Simulation summary

## CaAuAl6 [P4/mmm]
MACE-MPA-0 (machine-learned potential) results
minimum optical phonon frequency ω$_{min}$ at the Γ point (imaginary modes negative): 81.49 1/cm

## Ba$_4$Nb$_2$WO$_{12}$ [R3m]
r2SCAN results
electron mass m* in the basal (ab) plane: 1.0 m₀
m$_e$*[001]: 4.3 m₀

## Na$_2$HfGeTe$_4$ [P2/m]
r2SCAN+SOC results
SOC-induced valence-band spin splitting: 0.00 meV
valence-band spin-splitting coefficient α: 0.00 eV Å
magnitude of the conduction-band spin splitting: 0.00 meV
spin-splitting parameter α of the conduction band: 0.00 eV Å

## LaYPt$_4$In$_2$ [P$\bar{6}$m2]
r2SCAN results
Fermi-level density of states: 0.49 per eV per atom

## C$_{22}$H$_{18}$N$_4$O$_2$ [P$\bar{1}$]
r2SCAN+rVV10 results
m*$_{DOS}$ (electrons): 2.9 m₀
conduction band effective density of states N$_c$ at room temperature: 1.3e+20 cm⁻³
energy of the next conduction band above the lowest one: 0.28 eV
hole effective mass: 32 m₀
m$_h$* (DOS): 13 m₀
valence band effective density of states N$_v$ at room temperature: 1.2e+21 cm⁻³

## MgCrRh4Ga2 [P4/mmm]
r2SCAN results
elastic stiffness C11: 331 GPa
elastic stiffness C12: 98.0 GPa
elastic stiffness C13: 142 GPa
elastic stiffness C33: 286 GPa
elastic stiffness C44: 118 GPa
elastic stiffness C66: 72.0 GPa

## Zn2ZrTiTe6 [Pm]
PET-MAD, harmonic, on a structure that the potential relaxed and DFT didn't results
minimum optical mode frequency at Γ from a machine-learning force field (MLFF, imaginary modes negative): 7 1/cm
highest Γ-point phonon frequency without LO-TO splitting (machine-learning potential): 253 1/cm
lowest vibrational wavenumber among modes that double the unit cell (machine-learned force field, negative when imaginary): 3 1/cm
largest imaginary phonon frequency from a machine-learning potential (given as negative, 0 if none): 0 1/cm
upper limit of the phonon spectrum predicted by an ML potential: 258 1/cm
average phonon frequency from a machine-learning interatomic potential: 120 1/cm

## SrNiSi3 [I4mm]
r2SCAN results
rms thermal displacement of Sr atoms parallel to c at 298 K: 0.079 angstrom
root-mean-square displacement of strontium perpendicular to the c axis at 298 K: 0.076 angstrom
rms thermal displacement of Ni atoms parallel to c at 298 K: 0.070 angstrom
root-mean-square displacement of nickel perpendicular to the c axis at 298 K: 0.072 angstrom
rms thermal displacement of Si atoms parallel to c at 298 K: 0.075 angstrom
root-mean-square displacement of silicon perpendicular to the c axis at 298 K: 0.087 angstrom

## Sc$_5$Co$_2$Ag [I4/mcm]
r2SCAN results
partial DOS of Sc 3d states at E$_F$ per eV and Sc atom: 0.89
partial DOS of Co 3d states at E$_F$ per eV and Co atom: 0.41
partial DOS of Ag 4d states at E$_F$ per eV and Ag atom: 0.046

## Mn$_4$PdPtNi$_4$ [P4/m]
PBEsol results
net magnetization: 1.68 μB/atom

## Ce$_3$As$_2$N$_2$ [C2/m]
r2SCAN results
calculated band gap: 0.47 eV

## LiCd$_2$GaSe$_4$ [I$\bar{4}$]
r2SCAN+rVV10 results
hole eff. mass (ab plane): 0.87 m₀
effective hole mass along the crystallographic c axis: 0.84 m₀

## Sm$_2$O$_2$Te [I4/mmm]
r2SCAN+rVV10 results
heat of formation: -3.27 eV atom⁻¹

## Lu2WO6 [P2/c], electrons
r2SCAN+SOC results
remark: The electrons are so heavy that they may hop rather than move in bands, which the calculation assumes
peak thermoelectric power factor per relaxation time at room temperature: 6.9 ×10¹⁰ W/(m K² s)
peak thermoelectric power factor per relaxation time at 600 K: 9.3 ×10¹⁰ W/(m K² s)

## C3S8 [P-1], at 1.5 GPa
r2SCAN+D3(BJ) results
calculated band gap: 1.37 eV

## Ca$_4$Ta$_2$O$_9$ [P2$_1$/c], substitutional vanadium on the tantalum site, site 4e at 0.17 0.51 0.34
r2SCAN with HSE06 band edges results
remark: further charges may be stable
zero-phonon transition energy for hole capture by the q = -1 defect: 3.35 eV
lattice reorganization energy λ (h⁺ capture, initial q = -1): 0.97 eV
average vibrational quantum for hole capture by a center of charge -1: 77 meV
Huang–Rhys factor (lower bound) for hole capture in the -1 charge state: 12.7
classical activation energy for non-radiative capture of a hole by the defect with charge -1: 1.45 eV
vertical emission energy for radiative hole capture by the -1 state: 2.37 eV